Simulation summary

HSE06 + SOC run on Sr2Ca2Bi2Se (space group I4/mmm, tetragonal) finished: intrinsic Seebeck coefficient at 600 K with DOS scattering = -406 μV K⁻¹, intrinsic Seebeck coefficient at 900 K with DOS scattering = -273 μV K⁻¹